First-principles data

Formula; Symmetry; Theory; Remark; Total magnetic moment per formula unit [μB]
L10 NiFe; P4/mmm; r2SCAN; -; 3.52
Mn2SbBi; P-6m2; PBE; -; 6.72
OsSi2; Fm-3m; PBE; -; 0.00
PbFeO3; Pm-3m; PBE; -; 3.4
PtSeS; Pc; r²SCAN+rVV10; -; 0.00
Na2CuVO4; Pmn2_1; HSE06; -; 0.00
GeSiB5; Cm; r2SCAN; -; 0.00
L12-ordered Fe3Pt; -; PBEsol; -; 8.08
Fe2GaO4; Fd-3m; PBEsol; -; 9.00
Lu3Co; Pnma; r2SCAN; -; 0.00
hexagonal GdCl3; -; r2SCAN; the magnetic order is undecided; 7.0
Sr2CaGa6; P6/mmm; r2SCAN; -; 0.00
Mn3PtNi4; I4/mmm; r2SCAN; another spin order may be lower; 13.46
Mn3Pt5; P4/mmm; r²SCAN+rVV10; not the ground state; 13.63
MoIr3Co2; P-1; PBEsol; another spin order may be lower; 1.94
TaMoN; P4/nmm; PBEsol; -; 0.00
Cu2CrSe4; Aem2; HSE06; another spin order may be lower; 1.00
Li2ZnSe2; P-4m2; r²SCAN+rVV10; -; 0.00
CsNdCdTe3; Cmcm; HSE06+D3; 4f moments left out; 0.00
Mg6GeO8; Cmmm; HSE06; -; 0.00
Rb2IrCl2Br4; I4/mmm; BLYP; "doubtful: the smearing may have much effect on the result; another spin order may be lower"; 0.59
Ti3Ta; Pmm2; r2SCAN; -; 0.27
Sr8TlIn2; C2/m; r2SCAN; -; 0.98
Ba2CuWO6; I4/m; vdW-DF-cx; doubtful: it relaxed to a cell whose proportions differ from the given one's by over 8%; 0.00
cementite-type Cr3C; -; r2SCAN; -; 0.03
Fe4ZnC2; Pnma; r2SCAN; the magnetic order is undecided; 0.00
Ge2VO6; C2/c; HSE06; the magnetic order is undecided; 1.00
Mn2VSbO6; P2_1/c; r²SCAN+U; -; 0.00
CsNiI3; P6_3/mmc; r²SCAN+U+rVV10; -; 0.00
MgHgSiTe4; I-4; r2SCAN; -; 0.00
GdSF; P4/nmm; vdW-DF2; other calculations of this phase find no net moment; 7.00
RbCrTe2; P-3m1; r²SCAN+rVV10; the magnetic order is undecided; 0.00